First-principles data

hybrid DFT (HSE06) gives tetragonal SBTi (I4/mmm) a cell volume V of 590.4 Å³, a number of formula units Z of 2 and a volume per atom of 12.30 Å³.
DFT (PBEsol) predicts that chlorargyrite (silver monochloride) has a conventional cell volume (8 atoms) of 161.7 Å³.
PET-OMat-S (machine-learned potential) predicts that trigonal NiAu2InSn (P3m1) has a unit-cell volume of 102.3 Å³ and a number of atoms in the cell of 5.
r2SCAN+rVV10 gives tetragonal Zr4RuRh (P4/mmm) a unit-cell volume (6 atoms) of 113.7 Å³.